Y2HfAlN (P4/mmm) by r2SCAN meta-GGA → DOS(EF) 0.67 per eV per atom
NbRe (Pm3̄m) by r2SCAN meta-GGA → DOS(EF) 0.22 per eV per atom
SrGaAs (Pnma) by r2SCAN+rVV10 → DOS(EF) 0.048 per eV per atom
SrPd₅Sn₂ (Immm) by r2SCAN meta-GGA → DOS(EF) 0.48 per eV per atom
Pt₉AgIn₂ (P4/mmm) by r2SCAN meta-GGA → DOS(EF) 1.00 per eV per atom
Y₃MnC₃ (Cmcm) by r2SCAN meta-GGA → DOS(EF) 0.36 per eV per atom
SrPdSn (P21/c) by r2SCAN meta-GGA → DOS(EF) 0.25 per eV per atom
Ti₂NbRh₂Al₅ (P4/mbm) by r2SCAN meta-GGA → DOS(EF) 0.27 per eV per atom
La2Pt6Si (P-3m1) by r2SCAN meta-GGA → DOS(EF) 0.36 per eV per atom
Ti₈ZnC₄ (C2/m) by r2SCAN meta-GGA → DOS(EF) 0.57 per eV per atom
NiIr₂ (Cmcm) by r2SCAN meta-GGA → DOS(EF) 1.14 per eV per atom
LaAu₂Si₂ (I4/mmm) by r2SCAN meta-GGA → DOS(EF) 0.26 per eV per atom